I4/mmm La2O2Te(101) on C2/m HgCdO2(100) / r2SCAN+rVV10 with HSE06 band edges / VBM of La2O2Te relative to HgCdO2: 1.69 eV / CBM of La2O2Te relative to HgCdO2: 2.46 eV
hexagonal BN(0001)/CdZnTe2(100) [zincblende (110)] heterojunction / r2SCAN+rVV10 with HSE06 band edges / VBM of BN relative to CdZnTe2: -1.79 eV / CBM of BN relative to CdZnTe2: 2.20 eV